Calculated properties

Within r²SCAN+U shifted to the HSE06 gap, BaGeMoO₅ [C2/c, monoclinic] is found to have a long-wavelength refractive index of 2.67, a high-frequency dielectric constant of 7.13, a double refraction at long wavelengths of 1.706, a Δn(589 nm) of 1.540, an absorption threshold for vertical transitions at α = 1 μm⁻¹ of 1.23 eV and a calculated absorption onset relative to the band gap of 0.01 eV.
Zn₂Ge₂As₃P [C2, monoclinic] was studied in r2SCAN, where its average QTAIM atomic volume of Zn equals 15.5 Å^3, its average QTAIM atomic volume of Ge equals 18.6 Å^3, its average QTAIM atomic volume of As equals 27.1 Å^3 and its average QTAIM atomic volume of P equals 25.1 Å^3.
Within HSE06, GaRb₄Br₅ [I4, tetragonal] (using the K₄GaBr₅ cell parameters) is found to have a wavenumber of the lowest-lying optical phonon at the Brillouin zone centre (negative if imaginary) of 34.87 cm^-1.
Within HSE06, InTlK₂Cl₄ [P2/m, monoclinic] is found to have a calculated minimum direct energy gap of 3.97 eV, a calculated SOC-corrected band gap of 3.80 eV and a calculated minimum vertical band gap in the presence of SOC of 3.85 eV.